Simulation summary

formula	symmetry	method	remark	result
WC-type TaC	-	GGA-PBEsol	-	unit-cell volume 22.63 Å³; number of formula units Z 1
NbON	Pmmn	GGA-PBE	-	unit-cell volume (6 atoms) 84.60 Å³
MgPt4Ni4	I4/mmm	GGA-PBEsol	-	unit-cell volume 235.0 Å³; number of formula units Z 2; volume per atom 13.06 Å³
Cs2Se2	Pbam	r²SCAN+rVV10	-	unit-cell volume (Z = 2) 296.2 Å³
Ta6NiPt	Pm-3	BEEF-vdW	-	unit-cell volume 137.0 Å³; number of atoms in the cell 8
KLiTiF6	Pnma	r²SCAN	-	unit-cell volume 495.4 Å³; number of formula units Z 4; volume per atom 13.76 Å³
SrMg6Al2	P4/mmm	optB88-vdW	-	unit-cell volume 220.4 Å³; number of formula units Z 1
HfTi2CN2	P-3m1	GGA-PBE	-	unit-cell volume (Z = 1) 63.58 Å³; volume per atom 10.60 Å³
Al3Ni2	Cmmm	EAM (force field)	doubtful: it relaxed to a cell whose proportions differ from the given one's by over 8%	unit-cell volume (Z = 2) 150.5 Å³
Sc2AsSe	P4/mmm	TPSS	-	unit-cell volume 81.65 Å³; number of formula units Z 1
TaMoCo4	F-43m	GGA-PBEsol	-	unit-cell volume (24 atoms) 285.6 Å³
Cs2CdSn3Se8	P212121	vdW-DF3-opt2	-	unit-cell volume (56 atoms) 1846 Å³
HgCl2	P42/nmc	rev-vdW-DF2	-	unit-cell volume 168.0 Å³; number of atoms in the cell 6
Zr6N2O	Pnnm	GGA-PBEsol	-	unit-cell volume 281.8 Å³; number of atoms in the cell 18; volume per atom 15.66 Å³
GaBr2I	C2/m	DFT-LDA	-	unit-cell volume (Z = 4) 544.4 Å³
Cs2PbSnCl6	P4/mmm	PET-OMat-S (machine-learned potential)	-	unit-cell volume 367.9 Å³; number of atoms in the cell 10; volume per atom 36.79 Å³